First-principles data

According to r²SCAN, monoclinic sodium hafnium iodide NaHfI5 (C2) has a total magnetic moment per formula unit of 0.00 μB. According to r²SCAN, tetragonal platinum silicide Pt3Si (I4/mcm) has a total spin moment of 0.00 μB/formula unit. At the r²SCAN level, trigonal barium europium aluminum oxide BaEuAl4O8 (P-31m) (remark: the magnetic order is undecided) shows a magnetic moment of 7.0 μB/formula unit. At the r²SCAN+rVV10 level, cubic Na6O(SO4)2 (Fm-3m) shows a magnetic moment per formula unit of 0.00 μB. At the r²SCAN level, hexagonal lithium vanadium fluoride LiVF3 (P6322) shows a total spin moment per formula unit of 0.00 μB. According to r²SCAN, monoclinic Ho5SiS5 (C2/m) (remark: 4f moments left out) has a magnetic moment of 0.00 μB per formula unit. According to r²SCAN, tetragonal calcium nickel rhodium silicide Ca2NiRhSi2 (P-4m2) has a magnetic moment of 0.74 μB/formula unit. At the vdW-DF3-opt2 level, L21 Pd2TiIn shows a total magnetization of 0.00 μB per formula unit. According to r²SCAN, monoclinic intermetallic Ni2PdCu5 (C2/m) has a total magnetic moment per formula unit of 0.00 μB. According to r²SCAN, HfSi (Cmcm) has a net moment of 0.00 μB/formula unit. At the PBEsol level, orthorhombic intermetallic FePtNi2 (Pmma) (remark: another spin order may be lower) shows a total magnetic moment per formula unit of 4.78 μB. At the r²SCAN level, trigonal silver niobium oxide Ag2NbO3 (P-3) shows a net magnetic moment of 0.00 μB/formula unit. At the LDA level, orthorhombic lanthanum cobalt silicide LaCo4Si (Cmmm) (remark: other calculations of this phase find no net moment) shows a net moment per formula unit of 2.64 μB. According to r²SCAN, tetragonal sodium lithium aluminum fluoride NaLi2AlF6 (I41/acd) has a total spin moment of 0.00 μB per formula unit. At the r²SCAN+rVV10 level, tetragonal Ba2InO3Cl (P4/nmm) shows a magnetic moment per formula unit of 0.00 μB. According to r²SCAN, hexagonal titanium sulfide Ti3S4 (P63/m) has a total magnetic moment per formula unit of 0.00 μB. According to r²SCAN+U, tetragonal strontium chromium tantalum oxide Sr2CrTaO6 (I4/m) has a magnetic moment of 0.00 μB/formula unit. At the r²SCAN+rVV10 level, tetragonal lanthanum ruthenium silicide LaRu2Si2 (I4/mmm) shows a net magnetic moment of 0.00 μB per formula unit. According to PBE+U, V2CAs MAX phase (remark: in its own antiferromagnetic order) has a magnetic moment of 0.00 μB per formula unit. According to vdW-DF-cx, trigonal copper titanium telluride Cu2TiTe4 (P-3m1) has a total spin moment of 0.00 μB per formula unit. According to r²SCAN, rhombohedral aluminum niobium oxide AlNb3O6 (R3m) (remark: the magnetic order is undecided) has a magnetic moment of 0.02 μB per formula unit. According to r²SCAN+rVV10, monoclinic K2Pt(NO2)3Cl3 (P21/m) has a net magnetic moment of 0.00 μB per formula unit. At the rVV10 level, trigonal CuGe2HfO5 (P3m1) shows a total magnetization of 0.14 μB per formula unit. According to r²SCAN, orthorhombic sodium vanadium oxide Na3VO4 (Pmn21) has a M_tot per f.u. of 0.00 μB. At the r²SCAN level, triclinic palladium gold selenide Pd16AuSe31 (P1) shows a magnetic moment per formula unit of 0.00 μB. At the r²SCAN+U level, monoclinic magnesium manganese iron oxide MgMn2FeO4 (Pc) shows a total spin moment of 0.00 μB per formula unit. According to r²SCAN, BaCaZr2O6 (Pmn21) has a total magnetic moment per formula unit of 0.00 μB. At the HSEsol level, monoclinic SrLaZnTaO6 (P21) shows a total magnetic moment per formula unit of 0.00 μB. According to r²SCANh, triclinic Al7AsTe16O44 (P1) has a net magnetic moment of 0.00 μB/formula unit. At the r²SCAN level, rhombohedral samarium molybdenum oxide Sm6MoO12 (R-3) (remark: 4f moments left out) shows a total magnetization of 0.00 μB per formula unit. At the r²SCAN level, rhombohedral Ti12AgC8O8 (R-3m) shows a total spin moment per formula unit of 0.00 μB. According to r²SCAN+D4, trigonal copper niobium selenide CuNb2Se4 (P3m1) has a net moment per formula unit of 0.00 μB.